When KLaZr2O6 in Amm2 is calculated with PBEsol, the unit cell volume is 280.7 Å³ and the number of formula units Z is 2. We ran r²SCAN+rVV10 on GdZnBr<sub>5</sub> in P4/n, no. 85 and found that its unit cell volume is 432.2 Å³ and its number of formula units Z is 2. We ran HSEsol on TiNbGe<sub>2</sub>As<sub>2</sub> in P4mm, no. 99 and found that its unit cell volume is 96.84 Å³ and its number of formula units Z is 1. We ran PBEsol on Cd3HgS4 in Cm and found that its unit cell volume (16 atoms) is 399.9 Å³. We ran r2SCAN on CsLiCdSe2 in I-4m2 and found that its unit cell volume is 288.3 Å³, its number of atoms in the cell is 10 and its volume per atom is 28.83 Å³. We ran PET-MAD-S 1.6 (machine-learned potential) on PtF<sub>3</sub> (platinum trifluoride) in P321, no. 150 and found that its unit cell volume (12 atoms) is 187.5 Å³. When MnIr<sub>2</sub> in Pnma, no. 62 is calculated with r2SCAN, the unit cell volume is 166.0 Å³ and the number of formula units Z is 4. We ran PBEsol on Nb<sub>3</sub>WNi<sub>4</sub>Si<sub>4</sub> in Pm, no. 6 and found that its unit cell volume (12 atoms) is 156.3 Å³. When ordered CdTe<sub>0.25</sub>Se<sub>0.5</sub>S<sub>0.25</sub> in P-42m, no. 111 is calculated with r2SCAN, the unit cell volume (8 atoms) is 235.9 Å³. When ScWO<sub>4</sub> in P2/c, no. 13 is calculated with r²SCAN+U, the unit cell volume is 137.3 Å³ and the number of formula units Z is 2. When Mg3ScAg4 in Im-3m is calculated with PBE, the unit cell volume is 306.5 Å³ and the number of formula units Z is 2. We ran SevenNet-0+D3(BJ) (machine-learned potential) on HfPt<sub>2</sub>S<sub>6</sub> in P-31m, no. 162 (remark: doubtful: it relaxed to a cell whose proportions differ from the given one's by over 8%) and found that its unit cell volume is 165.2 Å³, its number of atoms in the cell is 9 and its volume per atom is 18.36 Å³.